DFT results

Compound	Symmetry	Functional	M_tot per f.u. [Bohr magnetons]
CrSbTe	No. 198	r²SCAN+rVV10	3.0